Simulation summary

Compound	Symmetry	Case	Functional	Result
Ti15VO24	P1	-	r2SCAN+U	single-crystal elastic constant C11 275 GPa; single-crystal elastic constant C12 137 GPa; single-crystal elastic constant C13 154 GPa; single-crystal elastic constant C22 314 GPa; single-crystal elastic constant C23 152 GPa; single-crystal elastic constant C33 276 GPa
KCr₃Se₃ (potassium chromium selenide)	P6₃/m	-	r2SCAN+SOC	magnetocrystalline anisotropy constant -0.72 MJ/m³; magnetocrystalline anisotropy (MCA) -0.24 meV per magnetic atom
C₁₄H₁₄CuIN₂O₂	Pc	-	HSE06 hybrid DFT	computed smallest direct gap 1.65 eV; computed Eg^SOC 1.60 eV; computed SOC-corrected minimum direct gap 1.60 eV
Na₂NiO₂ (sodium nickel oxide)	Cmc2₁	-	r2SCAN+U	average phonon frequency of the Na atoms 215 cm-1; average phonon frequency of the Ni atoms 279 cm-1; average phonon frequency of the O atoms 428 cm-1
CsLuMo₂O₈ (cesium lutetium molybdenum oxide)	P-3m1	-	r2SCAN meta-GGA	electron effective mass in the ab plane 1.2 m₀; electron effective mass along c 4.3 m₀
Zr-Pt-Al compound ZrPtAl	P-62m	(0001) slab, outermost layer Pt₂Al₃, subsurface Zr₃Pt and, on the other side, outermost layer Zr₃Pt, subsurface Pt₂Al₃	r2SCAN meta-GGA	average surface energy 2.08 J/m^2; mean direction-averaged surface stress (tensile positive) 1.5 N/m
MgHg₂WN₄ (magnesium mercury tungsten nitride)	I-42m	-	evGW@r2SCAN	computed VBM–CBM gap 0.98 eV
BaHfSi₃O₉	P-6c2	-	r2SCAN meta-GGA	energy offset between the first and second valence bands 0.09 eV